With r²SCAN+rVV10, we obtain for FrGdPo$_{2}$ (R-3m) a mean electron effective mass of 0.59 electron masses.
Calculations on Na2BiIO6 (P21/c) with DFT (r2SCAN) yield a mean electron effective mass of 0.61 electron masses.
Calculations on Ga$_{2}$InN$_{3}$ (Cmc2$_{1}$) with DFT (r2SCAN) yield a mean electron effective mass of 0.14 electron masses.
With r²SCAN+rVV10, we obtain for C$_{9}$H$_{7}$ClO$_{2}$ (P2$_{1}$/c) a mean electron effective mass of 9.30 electron masses.
With MS0, we obtain for SrCuAgGeS3Se (P1) a mean electron effective mass of 0.86 electron masses.
Calculations on spinel CdCr$_{2}$S$_{4}$ with DFT (r2SCAN) yield a mean electron effective mass of 0.34 electron masses.
With DFT (r2SCAN), we obtain for Rb2KCdH5 (I4/mcm) a mean electron effective mass of 0.57 electron masses.
Calculations on ordered Cd$_{0.6}$Zn$_{0.4}$S$_{0.8}$Te$_{0.2}$ (Imm2) with DFT (r2SCAN) yield a mean electron effective mass of 0.14 electron masses.